Crystal	Space group	System	Theory	Remark	Result
Cu3POSe3	Cm	-	r2SCAN meta-GGA	-	electron mass (along b) 0.16 m_e; electron mass (at 8° from c) 0.30 m_e; electron mass (at 8° from the normal to the bc plane) 0.50 m_e
Fe7Ni	R-3m	-	EAM (force field)	-	volume 12 Å³/atom
hydrogenated amorphous silicon, with 10% H	-	holes trapped by the film itself	HSE06 hybrid DFT	this method missed its lab check in oxides; a learned potential made the glass	standard deviation over sites of the vertical level above valence band (charge +1 to 0) 0.19 eV
V6CoSi	Pm-3	-	r2SCAN meta-GGA	-	mean interband ε2 from 800 to 2500 nm 66
Ca1 O6 Sb1 V1	P-31c, trigonal	hole-type charge carriers	HSE06 + SOC	-	Seebeck coefficient at 900 K (doping 1e+18 per cm³) 880 μV/K; Seebeck coefficient at 900 K (doping 1e+19 per cm³) 681 μV/K; Seebeck coefficient at 900 K (doping 1e+20 per cm³) 483 μV/K; Seebeck coefficient at 900 K (doping 1e+21 per cm³) 285 μV/K
Ga2 Ir1 Mg1 Sr2	Ibam, orthorhombic	-	r2SCAN meta-GGA	-	interband ε2 (0.5 eV) 53; interband ε2 (0.75 eV) 34; interband ε2 (1 eV) 22; interband ε2 (1.25 eV) 16; interband ε2 (1.5 eV) 17; interband ε2 (2 eV) 17
Hf1 Pd1 Se2	P2_1/c, monoclinic	-	HSE06 hybrid DFT	-	theoretical band gap 0.9 eV
Ni1 Sc1 Sn2	Cmcm, orthorhombic	-	r2SCAN meta-GGA	-	interband ε2 (3 eV) 18; interband ε2 (5 eV) 12
Cs1 I1 Mn1 O6	P312, trigonal	-	r2SCAN meta-GGA	-	electrons per atom (filled shells, O 2p) 4.9; band centre from the valence band top (filled shells, O 2p) -2.46 eV
Ge1 H1 U1	Cmcm, orthorhombic	-	r2SCAN meta-GGA	-	volume 16 Å³/atom
Co1 Cs1 Se3 Ti1	P2_1/m, monoclinic	-	r2SCAN+rVV10	-	field gradient Vzz (Cs) -10.4 ×10²¹ V/m²; field gradient's asymmetry (Cs) 0.47; quadrupole coupling size (Cs) 0.861 MHz; highest NQR line (Cs) 0.180 MHz; field gradient Vzz (Co) 2.69 ×10²¹ V/m²; field gradient's asymmetry (Co) 0.40
Ba4AsSe3	I4/mmm	-	r2SCAN+rVV10	-	mean Bader charge (Ba) 1.41 e; mean Bader charge (As) -1.33 e; mean Bader charge (Se) -1.43 e
cubic Ti2C	-	(111) face, terminated by a half layer of C over 4 Ti	r2SCAN meta-GGA	-	work function 4.8 eV
Br1 Ca2 Cl1 H2 O2	P3m1, trigonal	-	HSE06 hybrid DFT	-	theoretical smallest direct gap 5.703 eV
Co5 Cu1 Hf6	Immm, orthorhombic	-	r2SCAN meta-GGA	-	states at Fermi level with spin-orbit coupling 0.42 per eV per atom; cohesive energy with spin-orbit coupling 5.62 eV/atom
Ga2 P4 Sr3	C2/c, monoclinic	hole-type charge carriers	r2SCAN + SOC	-	highest power factor over relaxation time (300 K) 3.2 ×10¹⁰ W/(m K² s); highest power factor over relaxation time (600 K) 8.5 ×10¹⁰ W/(m K² s); highest power factor over relaxation time (900 K) 16 ×10¹⁰ W/(m K² s)